Calculated properties

HSE06, as a correction to r2SCAN+rVV10 predicts that the (001) Cr2TiO8 surface (C2/m, #12) (remark: the crystal distorts in a learned potential) has a surface ionisation energy by HSE06 at the most stable face of 9.44 eV and a surface electron affinity by HSE06 of 6.64 eV.

HSE06, as a correction to r2SCAN predicts that the (01-18) ordered Sr0.25Ca0.75O surface (R-3m, #166) has a surface ionisation energy by HSE06 at the most stable face of 4.81 eV and a surface electron affinity by HSE06 of -0.23 eV.

HSE06, with the vacuum from r2SCAN gives the (100) Ba2ZnO2Cl2 surface (Cmce, #64) a surface ionisation energy by HSE06 at the most stable face of 6.25 eV and a surface electron affinity by HSE06 of 1.75 eV.